With r2SCAN+rVV10, we obtain for a-La<sub>0.71</sub>Si<sub>0.29</sub>O<sub>1.65</sub> (remark: a learned potential made the glass) a dens. of 5.448 g/cc, a modulus of elasticity of 78.961 GPa, an average cation coordination number of 6.154, an average bond length of 2.339 angstrom and an energy of formation of -3.567 eV/atom.
Calculations on Au4 Mg1 Sc1 Zn2 in R-3m with r2SCAN yield a nearest-neighbour bond length d(Mg–Au) of 2.75 angstrom, a nearest-neighbour bond length d(Au–Zn) of 2.78 angstrom and a nearest-neighbour bond length d(Sc–Au) of 2.82 angstrom.
Calculations on Ca1 Cr1 Mn1 P2 in I-4m2 (+3% biaxial strain in the (100) plane) with PBEsol yield a near-Fermi-level density of states (DOS, window half-width ≈ 0.2 eV) of 0.589 states/eV per atom, a spin polarization P close to the Fermi level of -9.55 %, a max. atomic spin moment m<sub>s</sub> of 1.705 Bohr magnetons, an energy difference ΔE with respect to the unstrained lattice of 12.67 meV atom⁻¹ and an avg. in-plane stress (+ = tension) of 4.220 GPa.
Calculations on Hf3TeCl7 in Cm with r2SCAN+rVV10 yield a conduction-band effective mass at 4° from the a axis of 1.6 m0, a m<sub>e</sub>* along b of 2.4 m0 and an electron effective mass along a direction 4° from the reciprocal axis c* of 5.3 m0.
Calculations on Ag1 Ca1 F5 in P-1 with r2SCAN (remark: has imaginary modes; without LO-TO splitting) yield an ω<sub>max</sub>(Γ) of 598 cm-1.
Calculations on LaRhPtP2 in P4/nmm with r2SCAN yield a total magnetic moment per atom of 0.0 Bohr magnetons per atom.
Calculations on Ge1 Ru1 Tm1 in Pnma with r2SCAN yield an a-axis resistivity at room temperature of 140 uOhm cm, a ρ<sub>b</sub>(300 K) of 45 uOhm cm and a resistivity parallel to c at room temperature of 70 uOhm cm.
Calculations on Cd1 Hg1 S3 Zn1(100) in P2<sub>1</sub> (18.1 Å film) with r2SCAN+D3(BJ) yield an E<sub>vac</sub> − E<sub>CBM</sub> of 4.5 eV.
With r2SCAN+rVV10, we obtain for C5N6 in P3221 a formation energy per atom of 0.5 eV/atom.
With BEEF-vdW, on RPBE's structures, we obtain for A15 Mo<sub>3</sub>Al(100) a CO adsorption energy (BEEF-vdW) of -1.89 eV.
With r2SCAN, we obtain for Lu2PoO2 in I4/mmm an average volume per atom of 19 Å^3/atom.
Calculations on P2 Pt1 S6 in C2 (at 600 K) with r2SCAN+rVV10 yield a median heat-carrier speed in the most thermally conductive direction of 2.9 km/s and a median heat-carrier lifetime in the most thermally conductive direction of 18 ps.
With HSE06, we obtain for p-type carriers in Ca1 O11 Ti5 in Pnma (remark: The holes are so heavy that they may hop rather than move in bands, which the calculation assumes) a peak thermoelectric power factor per relaxation time at room temperature of 9.3 ×10¹⁰ W/(m K² s), a peak thermoelectric power factor per relaxation time at 600 K of 16 ×10¹⁰ W/(m K² s) and a peak thermoelectric power factor per relaxation time at 900 K of 20 ×10¹⁰ W/(m K² s).
Calculations on Ag1 Cu2 P1 Se4 in I-42m with r2SCAN with HSE06 band edges (remark: only lower bounds) yield a p-type limit of E<sub>F</sub> − E<sub>V</sub> of -0.74 eV and an n-type pinning energy below the conduction band minimum of 0.82 eV.
With HSE06, we obtain for the (001) surface plane of BaSb<sub>2</sub>F<sub>12</sub> (barium hexafluoroantimonate) in P-1 (top layer F, then F and F, from the bulk band edges) an E<sub>vac</sub> − E<sub>CBM</sub> of 5.1 eV.
With r2SCAN+SOC, we obtain for p-type carriers in Al1 Ni2 Sb1 Zr2 in I-42d (remark: The undoped crystal's own electrons and holes change the coefficient by 10 μV/K or more up to 10¹⁹ per cm³ at 600 K and up to 10²⁰ at 900 K, and the second set's often at heavier doping and lower temperature too. Those values, of which some even have their sign reversed, hang on the gap, and on giving electrons and holes the same relaxation time. HSE06 gives these bands a gap of 0.71 eV) an absolute Seebeck coefficient S(T = 900 K) at doping level N = 1e+18 cm⁻³ of -303 μV K⁻¹, an absolute Seebeck coefficient S(T = 900 K) at doping level N = 1e+19 cm⁻³ of -154 μV K⁻¹, an absolute Seebeck coefficient S(T = 900 K) at doping level N = 1e+20 cm⁻³ of 383 μV K⁻¹ and an absolute Seebeck coefficient S(T = 900 K) at doping level N = 1e+21 cm⁻³ of 241 μV K⁻¹.
With r2SCAN+rVV10, we obtain for Ga1 K1 Se3 in P1 a m<sub>e</sub>* at 12° from b of 0.85 m0, an effective electron mass at 24° to the c direction of 1.3 m0 and a m<sub>n</sub>* at 12° to the bc-plane normal of 1.8 m0.
With r2SCAN, we obtain for Rh2O3(II)-type alumina (at 300 K) a phonon thermal conductivity in the a direction inside one 100 nm grain of 13 W m-1 K-1, a lattice thermal conductivity κ<sub>L</sub> of an individual 100 nm crystallite along the b axis of 16 W m-1 K-1 and a lattice contribution to the thermal conductivity along c within one grain of size 100 nm of 14 W m-1 K-1.
With r2SCAN, we obtain for Ti5CrFe4 in P4/mmm an average Bader charge of Ti of 1.24 e, an average Bader charge of Cr of -0.86 e and an average Bader charge of Fe of -1.33 e.
With r2SCAN, we obtain for Ca7 N9 V3 in P2<sub>1</sub>/m a theoretical E<sub>gap</sub> of 0.4 eV.
With r2SCAN and r2SCAN+rVV10, we obtain for Pt2SnSe6 in C2/m a high-frequency dielectric constant of 12.6, a vibrational part of the static dielectric constant of 2.97, a n of 3.55, a birefringence Δn of 0.871, a normal-incidence reflectivity from ε<sub>∞</sub> of 0.314 and an electronic polarizability of 40.1 Å³ per formula unit.
With HSE06, we obtain for BaCuCm<sub>2</sub>O<sub>5</sub> in P4/mbm a theoretical smallest valence-to-conduction band separation at the same k-point of 3.52 eV and a theoretical fundamental gap including spin–orbit effects of 3.08 eV.
Calculations on Fe1 Ga2 Mn1 in P4/mmm with r2SCAN yield a highest magnetic moment on any atom of 3.35 Bohr magnetons, a spontaneous magnetization of 0.00 T, a spin polarization ratio at the Fermi energy (absolute value) of 0.00 % and an energetic preference for ferromagnetism over the lowest-lying alternative ordering of -88 meV per magnetic atom.
Calculations on Pd7InS2 in I4/mmm with r2SCAN yield an elastic stiffness C11 of 188 GPa, an elastic stiffness C12 of 131 GPa, an elastic stiffness C13 of 128 GPa, an elastic stiffness C33 of 184 GPa, an elastic stiffness C44 of 35.2 GPa and an elastic stiffness C66 of 47.2 GPa.
With r2SCAN, we obtain for Ba2 O3 Sr1 in Fddd an average energy of the polar longitudinal-optic modes of 51 meV.
Calculations on Cu1 Ge2 Sc2 in P4/mbm with r2SCAN yield an average volume per atom of 17 Å^3/atom.
With r2SCAN, we obtain for Y2SiS in I41/amd an average volume per atom of 23 Å^3/atom.
Calculations on Al2 Ga2 N3 Sb1 in C2 with PBEsol yield a bulk modulus B of 126 GPa.
Calculations on Hf2NbSi2 in P4/mbm with the Boltzmann equation for a metal (on r2SCAN's electron-phonon coupling, with PBEsol's spin-orbit correction) yield an electron MFP at room temperature (r²SCAN, incl. SOC correction if any) of 12.5 nm, a phonon-limited electrical resistivity at room temperature of 16.48 uOhm cm, a ρ(300 K) for 8 nm × 8 nm wire (r2SCAN, SOC-corrected where applicable) of 41.5 uOhm cm, a r2SCAN Drude scattering time τ of electrons at room temperature, including any SOC correction of 22.8 fs, a resistivity anisotropy ρ<sub>max</sub>/ρ<sub>min</sub> (r2SCAN, with any spin-orbit correction) of 1.19 and an electrical resistivity due to phonon scattering at room temperature in the direction of highest conductivity (r²SCAN plus any spin-orbit coupling correction) of 15.62 uOhm cm.
With r2SCAN, we obtain for Co1 Si2 Tb1 in Cmcm an ε″ (interband, 3 eV) of 12 and an ε″ (interband, 5 eV) of 9.7.
With r2SCAN+SOC, we obtain for Ag1 Cr2 O8 Sc1 in I-4m2 (remark: The undoped crystal's own electrons and holes change the coefficient by 10 μV/K or more up to 10¹⁸ per cm³ at 600 K and up to 10¹⁹ at 900 K, and the second set's often at heavier doping and lower temperature too. Those values, of which some even have their sign reversed, hang on the gap, and on giving electrons and holes the same relaxation time. r2SCAN usually makes a gap too narrow. HSE06 gives these bands a gap of 1.73 eV) a σ/τ at zero doping and T = 600 K of 0.0026 ×10¹⁸ per Ω m s and a σ/τ at zero doping and T = 900 K of 0.058 ×10¹⁸ per Ω m s.
With HSE12, we obtain for Al1 O4 V1 Zn1 in Imma a max. atomic spin moment m<sub>s</sub> of 1.664 Bohr magnetons.